DFT results

ScHf2Sb [Cmcm] / DFT-PBEsol / total magnetic moment per formula unit 0.00 μB
LiBO2 [Cmc21] / DFT-HSE06 / net moment 0.00 μB/formula unit
Mg₇Mo₂O₁₀ [#5] / r2SCAN+U / magnetic moment 0.00 μB per formula unit
NaSrPO₄ [#156] / DFT-r2SCAN / total magnetic moment 0.00 μB per formula unit
NiCoAl₄ [#156] / DFT-PBEsol (remark: another spin order may be lower) / net magnetic moment 0.55 μB/formula unit
Sr₂CePtO₆ [#14] / r2SCAN+U / M_tot 0.00 μB per formula unit
Cs₂Ge₂I₃Br₃ [#160] / r2SCAN+rVV10 / net magnetic moment 0.00 μB per formula unit
HfCuGe [#62] / DFT-r2SCAN / total spin moment 0.00 μB per formula unit
Sc₁₇Ti₄Ta₄C₂₁ [#2] / DFT-r2SCAN (remark: the magnetic order is undecided) / total spin moment per formula unit 3.00 μB
Ag₃SnTe₄ [#121] / DFT-r2SCAN / total spin moment 0.00 μB per formula unit
BaGeN2 [Cmce] / DFT-r2SCAN / magnetic moment 0.00 μB/formula unit
RbFe₂F₇ [#139] / r2SCAN+U / total spin moment per formula unit 0.00 μB